DFT results

* Ca4Ga3Si5 (space group Pmm2), wavelength: 555, thickness: 10: PBEsol minimum ħω_p over polarizations 3.11 eV, middle principal plasma frequency normalised by the highest 0.77, R at 555 nm 42 %, −Re(ε)/Im(ε) at a wavelength of 555 nm 0.00, CIE L* 72, CIE a* -4
* KScBrCl2 (space group Cmcm): r2SCAN+rVV10 minimum ħω_p over polarizations 0.69 eV, integrated solar absorptance A_sol of an optically flat surface 78 %, −Re(ε)/Im(ε) at a wavelength of 633 nm 0.00, R at 633 nm 13 %
* CaTeBrF (space group P21/m): r2SCAN+rVV10 minimum ħω_p over polarizations 0.01 eV, integrated solar absorptance A_sol of an optically flat surface 66 %, −Re(ε)/Im(ε) at a wavelength of 1550 nm 4.14, R at 1550 nm 65 %, ΔR between polarizations at 1550 nm 81 points
* MnP-type PdGe (space group Pnma), wavelength: 633, thickness: 10: PBEsol minimum ħω_p over polarizations 4.46 eV, R at 633 nm 55 %, −Re(ε)/Im(ε) at a wavelength of 633 nm 0.00, CIE L* 80, CIE a* -1, b* color value (+ yellow, − blue) 1